r²SCAN+U predicts that Sr2CePuO6 in P21/c has a site moments (Ce) of 0.04 μB and a site moments (Pu) of 3.55 μB.
r²SCAN+U predicts that inverse spinel nickel manganite in Imma has a site moments (Ni) of -1.65 μB.
DFT-r2SCAN predicts that La5Sn3 in P63/mcm has a site moments (Sn) of -0.06 μB.
DFT-r2SCAN gives NiAm6Si2S14 in P3 a site moments (Ni) of -1.38 μB.
r²SCAN+rVV10 gives SrUP2S8 in P42/mbc a site moments (U) of 1.93 μB.
r²SCAN+rVV10 gives Rb2AgEuCl6 in Fm-3m a site moments (Ag) of -0.14 μB, a site moments (Eu) of 6.27 μB and a site moments (Cl) of -0.04 μB.
DFT-r2SCAN gives MnRh3Zn3 in R-3m a site moments (Mn) of 3.94 μB and a site moments (Rh) of 0.06 μB.
DFT-r2SCAN predicts that CeBe13 in Fm-3c has a site moments (Ce) of 0.69 μB.
DFT-r2SCAN predicts that CeHg4Pb in P6/mmm has a site moments (Ce) of 1.09 μB.
r²SCAN+U+rVV10 predicts that KMnCrCl6 in P-31c has a site moments (Mn) of 4.49 μB and a site moments (Cr) of 2.75 μB.
DFT-r2SCAN gives Ba2AmSbO6 in R-3 a site moments (Am) of 5.36 μB.
DFT-r2SCAN gives Mg2ZrCo9 in R-3m a site moments (Mg) of -0.10 μB and a site moments (Zr) of -0.46 μB.
r²SCAN+rVV10 predicts that ordered EuI0.5Br1.5 in P63mc has a site moments (I) of -0.03 μB.
r²SCAN+U gives Fr2MnF6 in Fm-3m a site moments (Mn) of 2.50 μB.
DFT-r2SCAN gives PbTc2O3F6 in P-3m1 a site moments (Tc) of 0.17 μB.
r²SCAN+rVV10 predicts that Tl3Cr2NpSe6 in C2/m has a site moments (Cr) of 3.07 μB and a site moments (Np) of 3.54 μB.